First-principles data

We ran r²SCAN on the 193Ir Mössbauer spectrum of VRhIr (space group Cmcm) and found that its Ir Mössbauer isomer shift with respect to iridium metal is 1.17 mm/s.

We ran r²SCAN on the 193Ir nuclear gamma resonance (NGR) spectrum of La$_4$IrGe (space group P2$_1$/m) and found that its Ir Mössbauer isomer shift with respect to iridium metal is 2.89 mm/s.

When the 193Ir nuclear gamma resonance (NGR) spectrum of Y$_{11}$Ir$_4$Zn$_9$ (space group Cmmm) is calculated with r²SCAN, the Ir Mössbauer isomer shift with respect to iridium metal is 2.14 mm/s.

We ran r²SCAN on the 193Ir nuclear gamma resonance (NGR) spectrum of Zr$_3$Ir$_2$In$_3$ (space group P$\bar{6}$2m) and found that its Ir Mössbauer isomer shift with respect to iridium metal is 1.60 mm/s.

We ran r²SCAN on the 193Ir Mössbauer effect in Pt2IrFe (space group Cmmm, no. 65) and found that its Ir Mössbauer isomer shift with respect to iridium metal is -0.29 mm/s.

We ran r²SCAN on the 193Ir Mössbauer spectrum of PtIrO4 (space group Cmmm) and found that its Ir Mössbauer isomer shift with respect to iridium metal is -0.88 mm/s.

When the 193Ir Mössbauer spectrum of SrInIrO6 (space group P-31c) is calculated with r²SCAN, the Ir Mössbauer isomer shift with respect to iridium metal is 1.63 mm/s.

When the 193Ir nuclear gamma resonance (NGR) spectrum of Y$_4$IrAl$_{12}$ (space group Im$\bar{3}$m) is calculated with r²SCAN, the Ir Mössbauer isomer shift with respect to iridium metal is 0.18 mm/s and the Ir quadrupole splitting is 0.00 mm/s.

We ran r²SCAN on the 193Ir Mössbauer spectrum of CaIrPtGe2 (space group I-4m2) and found that its Ir Mössbauer isomer shift with respect to iridium metal is -0.90 mm/s.

When the 193Ir nuclear gamma resonance (NGR) spectrum of LaRh$_2$IrGa$_4$ (space group R$\bar{3}$m) is calculated with r²SCAN, the Ir Mössbauer isomer shift with respect to iridium metal is -1.08 mm/s.

We ran r2SCAN+rVV10 on the 193Ir Mössbauer spectrum of CsRb2IrCl6 (space group Pmmn) and found that its Ir Mössbauer isomer shift with respect to iridium metal is -2.02 mm/s.

When the 193Ir nuclear gamma resonance (NGR) spectrum of FeIr$_2$Ge$_4$ (space group C2/m) is calculated with r²SCAN, the Ir Mössbauer isomer shift with respect to iridium metal is 0.01 mm/s.